Simulation summary

Crystal; Symmetry; Method; Result
YCoB2; No. 62; r2SCAN meta-GGA; magnetic moment 0.00 μB per formula unit
Rb5AgP2; No. 194; r2SCAN+rVV10; total magnetic moment 0.00 μB per formula unit